Calculated properties

formula, space group, functional, remark, result
InTaN, "P-3, No. 147", r²SCAN, -, total spin moment per formula unit 0.00 μB
Cs2KInBi2, "Ibam, No. 72", GGA-PBE, -, total spin moment 0.00 μB per formula unit
MoRh2, "Pnma, No. 62", r²SCAN, -, net magnetic moment 0.00 μB/formula unit
SmCoC2, "Amm2, No. 38", r²SCAN, 4f moments left out, magnetic moment per formula unit 0.00 μB